## GaTi₂C MAX phase (space group P6₃/mmc), -1.5% biaxial strain in the (11-20) plane
r2SCAN meta-GGA results
V/N: 13.3 Å^3/atom

## triclinic Mo₂EuKO₈ (space group P1̄)
r2SCAN meta-GGA results
electric field gradient (EFG) Vzz at potassium nuclei: 1.25 ×10²¹ V/m²
quadrupole asymmetry parameter for potassium: 0.36
magnitude of the K quadrupole coupling constant: 1.82 MHz
highest NQR transition frequency for K: 0.930 MHz